Computed values

1. Ba$_2$ZrNbO$_6$ in Fm$\bar{3}$m: SevenNet-0 (machine-learned potential) lowest optical phonon at the zone centre (negative if imaginary) 88.09 cm⁻¹
2. LaAgOSe in P4/nmm: MACE-MPA-0 (machine-learned potential) lowest optical phonon at the zone centre (negative if imaginary) 39.91 cm⁻¹